Calculated properties

Crystal  Symmetry  Method  Result
YLi2NaCl6  R3  r2SCAN  first-neighbor distance r(Li–Cl) 2.48 angstrom; first-neighbor distance r(Y–Cl) 2.64 angstrom; first-neighbor distance r(Na–Cl) 2.73 angstrom
CsHgBeF6  C2  r2SCAN  first-neighbor distance r(Be–F) 1.53 angstrom; first-neighbor distance r(Hg–F) 1.99 angstrom; first-neighbor distance r(Cs–F) 2.99 angstrom
Cs3Rb2KAs2  P3m1  r2SCAN+rVV10  first-neighbor distance r(K–As) 3.49 angstrom; first-neighbor distance r(Rb–As) 3.49 angstrom; first-neighbor distance r(Cs–As) 3.59 angstrom; shortest Cs–Cs bond length 3.69 angstrom; first-neighbor distance r(Cs–K) 3.71 angstrom
NbScH4  P4/mmm  r2SCAN  first-neighbor distance r(Nb–H) 1.97 angstrom; first-neighbor distance r(Sc–H) 2.05 angstrom
Pt3Pd2Fe4  C2/m  r2SCAN  shortest Fe–Fe bond length 2.57 angstrom; first-neighbor distance r(Fe–Pt) 2.58 angstrom; first-neighbor distance r(Fe–Pd) 2.59 angstrom
Y3NS3  P21/c  r2SCAN  first-neighbor distance r(Y–N) 2.17 angstrom; first-neighbor distance r(Y–S) 2.67 angstrom
FeBi25O40  P23  r2SCAN+U  first-neighbor distance r(Fe–O) 1.91 angstrom; first-neighbor distance r(Bi–O) 2.00 angstrom
In2Hg5Se8  I-4m2  r2SCAN+rVV10  first-neighbor distance r(Hg–Se) 2.60 angstrom; first-neighbor distance r(In–Se) 2.61 angstrom
Rb3BrCl2  Immm  r2SCAN+rVV10  first-neighbor distance r(Rb–Cl) 3.26 angstrom; first-neighbor distance r(Rb–Br) 3.33 angstrom
Ga2Zn3Ag7  Fmmm  r2SCAN  first-neighbor distance r(Ag–Ga) 2.82 angstrom; first-neighbor distance r(Ag–Zn) 2.82 angstrom; shortest Ag–Ag bond length 2.84 angstrom
NbHTe2  R3m  r2SCAN+rVV10  first-neighbor distance r(Nb–H) 2.07 angstrom; first-neighbor distance r(H–Te) 2.83 angstrom; first-neighbor distance r(Nb–Te) 2.83 angstrom
IrNi4W  F-43m  r2SCAN  shortest Ni–Ni bond length 2.31 angstrom; first-neighbor distance r(Ni–Ir) 2.71 angstrom; first-neighbor distance r(W–Ni) 2.71 angstrom
Ba4AgF10  R-3m  r2SCAN  first-neighbor distance r(Ag–F) 2.09 angstrom; first-neighbor distance r(Ba–F) 2.52 angstrom
Np3ZnK2O12  C2/m  r2SCAN  first-neighbor distance r(Np–O) 1.86 angstrom; first-neighbor distance r(Zn–O) 2.03 angstrom; first-neighbor distance r(K–O) 2.82 angstrom
InPd3Zr8  P4/mmm  r2SCAN  first-neighbor distance r(Zr–Pd) 2.90 angstrom; first-neighbor distance r(Zr–In) 3.11 angstrom
Pd4Sr2Si3  Cmce  r2SCAN  first-neighbor distance r(Pd–Si) 2.46 angstrom; first-neighbor distance r(Sr–Pd) 3.00 angstrom
AgNiS2O8  P-1  r2SCAN+U  first-neighbor distance r(S–O) 1.45 angstrom; first-neighbor distance r(Ni–O) 2.00 angstrom; first-neighbor distance r(Ag–O) 2.09 angstrom
CeKSiS4  P21  r2SCAN+rVV10  first-neighbor distance r(Si–S) 2.10 angstrom; first-neighbor distance r(Ce–S) 2.85 angstrom; first-neighbor distance r(K–S) 3.23 angstrom
PtPd8Fe2  Immm  r2SCAN  first-neighbor distance r(Fe–Pd) 2.56 angstrom; shortest Pd–Pd bond length 2.69 angstrom; first-neighbor distance r(Pd–Pt) 2.70 angstrom
Ru6V5Mg  Immm  r2SCAN  first-neighbor distance r(V–Ru) 2.56 angstrom; first-neighbor distance r(Mg–Ru) 2.62 angstrom
Ru3Tb2Si5  Ibam  r2SCAN  first-neighbor distance r(Ru–Si) 2.37 angstrom; first-neighbor distance r(Tb–Si) 2.96 angstrom
Zn6PdCo  P4/mmm  r2SCAN  first-neighbor distance r(Co–Zn) 2.58 angstrom; shortest Zn–Zn bond length 2.58 angstrom; first-neighbor distance r(Pd–Zn) 2.69 angstrom
AuPdBi2O6  P21/c  r2SCAN  first-neighbor distance r(Au–O) 2.01 angstrom; first-neighbor distance r(Pd–O) 2.01 angstrom; first-neighbor distance r(Bi–O) 2.22 angstrom
AmYBa2O6  Fm-3m  r2SCAN  first-neighbor distance r(Am–O) 2.12 angstrom; first-neighbor distance r(Y–O) 2.22 angstrom; first-neighbor distance r(Ba–O) 3.07 angstrom
La2Ni4Ge3Sb  P4mm  r2SCAN  first-neighbor distance r(Ni–Ge) 2.36 angstrom; first-neighbor distance r(Ni–Sb) 2.50 angstrom; first-neighbor distance r(La–Ni) 3.21 angstrom
strontium aluminate  C2  r2SCAN  first-neighbor distance r(Al–O) 1.74 angstrom; first-neighbor distance r(Sr–O) 2.51 angstrom
Sc2S  P63mc  r2SCAN  first-neighbor distance r(Sc–S) 2.55 angstrom
Ga4PtIrY2  Amm2  r2SCAN  first-neighbor distance r(Ir–Ga) 2.59 angstrom; shortest Ga–Ga bond length 2.60 angstrom; first-neighbor distance r(Pt–Ga) 2.61 angstrom; first-neighbor distance r(Y–Ir) 2.92 angstrom; first-neighbor distance r(Y–Pt) 2.92 angstrom
Pd4La2P3  I-4m2  r2SCAN  first-neighbor distance r(Pd–P) 2.34 angstrom; first-neighbor distance r(La–P) 3.14 angstrom
thulium oxysulfide  P-3m1  r2SCAN  first-neighbor distance r(Tm–O) 2.22 angstrom; first-neighbor distance r(Tm–S) 2.83 angstrom
ZnPd6Sc5  Immm  r2SCAN  first-neighbor distance r(Sc–Pd) 2.75 angstrom; first-neighbor distance r(Pd–Zn) 2.82 angstrom
Sn2ZnAuBa2  P-6m2  r2SCAN  first-neighbor distance r(Au–Sn) 2.71 angstrom; first-neighbor distance r(Zn–Sn) 2.71 angstrom; first-neighbor distance r(Ba–Sn) 3.67 angstrom